First-principles data

MACE-MPA-0 (machine-learned potential) predicts that BiSr8Sb2AsBr4 (space group Pm, #6) has a cell volume V of 597.1 Å³ and a number of formula units Z of 1.
r2SCAN predicts that Pt3O8 (space group R-3) has a cell volume V (hexagonal axes, Z = 3) of 350.2 Å³ and a volume per atom of 10.61 Å³.
r2SCAN predicts that Pd6ThNa (space group P4/mmm, #123) has a cell volume V of 137.1 Å³ and a number of formula units Z of 1.
r²SCAN+rVV10 predicts that IrRbCl6 (space group R-3, #148) has a cell volume V (hexagonal axes, Z = 3) of 598.1 Å³.
GFN1-xTB (tight binding) gives Ga6InAl3P10 (space group P1, #1) a cell volume V (20 atoms) of 447.8 Å³ and a volume per atom of 22.39 Å³.
rev-vdW-DF2 gives SbAsO4 (space group P21/m, #11) a cell volume V (Z = 2) of 179.9 Å³.
PBEsol gives Mg7S2Se3Te2 (space group R3m) a cell volume V (hexagonal axes) of 1132 Å³ and a number of formula units Z of 3.
r2SCAN predicts that Sn3Pd4Sc2 (space group P-3m1, #164) has a cell volume V (9 atoms) of 165.9 Å³.
r2SCAN gives A-type praseodymium sesquioxide (space group P-3m1, #164) a cell volume V (5 atoms) of 80.00 Å³.
MACE-MPA-0 (machine-learned potential) predicts that SmLiS2 (space group P4/mmm, #123) has a cell volume V of 86.88 Å³ and a number of atoms in the cell of 4.
SG4 gives Ag2Au2PtPdY2 (space group C222, #21) a cell volume V of 289.6 Å³ and a number of formula units Z of 2.
LDA predicts that Al2GaPSb2 (space group Cm, #8) has a cell volume V of 301.2 Å³ and a number of atoms in the cell of 12.